First-principles data

When RbYPo₂ (No. 166) is calculated with r²SCAN+rVV10 shifted to the HSE06 gap, the ordinary refractive index at 589 nm is 3.28 and the refractive index nc at 589 nm is 2.84.

We ran r²SCAN+rVV10 shifted to the HSE06 gap on C₂₁H₁₅FO₂ (No. 4) and found that its n(589 nm) nearly ⊥ ab is 1.77, its index of refraction for b-polarized light (589 nm) is 1.85 and its n(589 nm) at 9° from the a axis is 1.93.

When Cs₂B₂S₇ (No. 15) is calculated with r²SCAN+rVV10 shifted to the HSE06 gap, the refractive index at 9° from [001] at a wavelength of 589 nm is 1.96, the index of refraction for b-polarized light (589 nm) is 1.98 and the refractive index at 589 nm for light polarized almost perpendicular to the bc plane is 2.28.

We ran r²SCAN+U+rVV10 shifted to the HSE06 gap on copper manganese oxide (CuMn₅O₁₂) (No. 12) and found that its refractive index at 589 nm normal to the ab plane is 2.47, its index of refraction for b-polarized light (589 nm) is 3.20 and its refractive index at 589 nm for light polarized along a is 3.31.

When potassium silver bismuth chloride (KAgBiCl₆) (No. 5) is calculated with r²SCAN+rVV10 shifted to the HSE06 gap, the n(589 nm) at 37° from the a axis is 1.79, the refractive index at 41° from [001] at a wavelength of 589 nm is 2.10 and the index of refraction for b-polarized light (589 nm) is 2.15.

When CsNa₂BSeS₂ (No. 59) is calculated with r²SCAN+rVV10 shifted to the HSE06 gap, the refractive index at 589 nm for light polarized along a is 2.06, the index of refraction for b-polarized light (589 nm) is 1.85 and the refractive index nc at 589 nm is 2.11.

We ran DFT-r2SCAN on Pb3HgTe4 (P4/mmm) (at 8 GPa) (remark: doubtful: two programs disagree under PBEsol) and found that its 589 nm refractive index is 4.744.

When strontium hafnium nitride (Sr₄HfN₄) (No. 2) is calculated with r²SCAN shifted to the HSE06 gap, the n(589 nm) at 30° from the a axis is 2.49, the refractive index at 56° from [001] at a wavelength of 589 nm is 2.52 and the refractive index at 589 nm in a direction 41° from the b axis is 2.62.

We ran r²SCAN+U shifted to the HSE06 gap on cesium sodium tungsten fluoride (CsNaWF₆) (No. 163) and found that its ordinary refractive index at 589 nm is 1.47 and its refractive index nc at 589 nm is 1.46.

When potassium calcium bismuth fluoride (KCaBiF₆) (No. 174) is calculated with r²SCAN shifted to the HSE06 gap, the ordinary refractive index at 589 nm is 1.66 and the refractive index nc at 589 nm is 1.68.

When magnesium iron tungsten oxide (Mg₂FeWO₆) (No. 14) is calculated with r²SCAN+U shifted to the HSE06 gap, the refractive index at 54° from [001] at a wavelength of 589 nm is 2.30, the n(589 nm) at 21° from the a axis is 2.35 and the index of refraction for b-polarized light (589 nm) is 2.39.

When C12H26N6O8 (P-1) is calculated with r²SCAN+rVV10 shifted to the HSE06 gap, the n(589 nm) at 52° from the a axis is 1.49, the refractive index at 48° from [001] at a wavelength of 589 nm is 1.66 and the refractive index at 589 nm in a direction 34° from the b axis is 1.74.